DFT results

Within r2SCAN+rVV10, C15H15Hf (P6_3/m) is found to have an energy above hull (E_hull) of 200 meV/atom, a cohesive energy of 5.10 eV/atom, a volumetric mass density of 2.31 g/cm^3 and an energy of formation including the spin-orbit interaction of -0.027 eV/atom. Ni2Cu3In (P6/mmm) was studied in r2SCAN, where its V_zz(Ni) equals -0.16 ×10²¹ V/m², its EFG asymmetry parameter η at the Ni site equals 0.00, its unsigned quadrupole coupling constant (QCC) of Ni equals 0.632 MHz, its highest Ni NQR frequency equals 0.316 MHz, its V_zz(Cu) equals 5.08 ×10²¹ V/m² and its EFG asymmetry parameter η at the Cu site equals 0.86. Within r2SCAN, Zr5Ge3Si (P6_3/mcm) is found to have a 4d orbital population per Zr atom (occupied states) of 3.1, a zirconium 4d band centre (filled states only, Fermi level at zero) of -1.95 eV, a 4s orbital population per Ge atom (occupied states) of 1.4, a germanium 4s band centre (filled states only, Fermi level at zero) of -8.69 eV, a 4p orbital population per Ge atom (occupied states) of 3.0 and a germanium 4p band centre (filled states only, Fermi level at zero) of -2.64 eV. Mn2Br3Cl (C2/m) was studied in r2SCAN+U+rVV10, where its energy above hull (E_hull) equals 4 meV/atom and its volumetric mass density equals 4.08 g/cm^3. Within r2SCAN+rVV10, BaCaZnP2 (Cmc2_1) is found to have a bulk modulus divided by modulus of rigidity of 1.57, a speed of longitudinal sound waves of 4.93 km/s, a shear wave velocity of 2.89 km/s, an average speed of sound of 3.21 km/s, a Debye temperature of 329 K and a minimum phonon thermal conductivity of 0.71 W m-1 K-1. Within r2SCAN+rVV10, TlCm5Se8 (I-4) is found to have a spin splitting between the valence band edges of 0.06 eV and an energy separation between the spin-up and spin-down conduction band minima of 0.09 eV. ZrPd8Sn2 (C2/m) was studied in r2SCAN, where its Zr 4d projected DOS at the Fermi level (states/eV per Zr atom) equals 0.71, its Pd 4d projected DOS at the Fermi level (states/eV per Pd atom) equals 0.23, its Sn 5s projected DOS at the Fermi level (states/eV per Sn atom) equals 0.11 and its Sn 5p projected DOS at the Fermi level (states/eV per Sn atom) equals 0.46. Tl4Ce3MnSe8 (R-3m) was studied in r2SCAN+rVV10, where its volume equals 29.1 Å³/atom. Within r2SCAN+D4, GeAs2Te4 (R-3m) is found to have a calculated smallest direct gap of 0.52 eV. Within mBEEF, FeAg3C6N6 (P-31m) is found to have a DOS within ~0.4 eV of E_F of 0.361 states/eV per atom, a near-E_F spin polarization of -61.26 % and a largest local magnetic moment (spin contribution) of 0.683 μB. Within r2SCAN, the (01-12) surface of HfTi6Sn4 (R-3m) (ending in Sn over 2 Ti) is found to have a Δz of surface Sn (positive away from the slab center) of -0.01 Å. Within r2SCAN+rVV10, a random mixed crystal of SiSSe (Ibam) is found to have an E_mix of 4.4 meV/atom, an interaction parameter Ω of 0.026 eV per shared site, a volumetric mass density of 2.92 g/cm^3 and a volume in excess of the Vegard's law prediction of 0.8 %. Li2WO3(TeO3) (P21/c) was studied in r2SCAN, where its splitting of the top two valence bands equals 0.00 eV. TaPd2Zn (P4/mmm) was studied in r2SCAN, where its ΔE_f equals -0.45 eV/atom. TbCoGeH2 (P63/mmc) was studied in PBEsol, where its volume equals 11.3 Å³/atom. Ba4TiSb4 (P4_2/nmc) was studied in r2SCAN+rVV10, where its energy above hull (E_hull) equals 17 meV/atom, its cohesive energy equals 3.93 eV/atom, its volumetric mass density equals 4.98 g/cm^3 and its energy of formation including the spin-orbit interaction equals -1.156 eV/atom.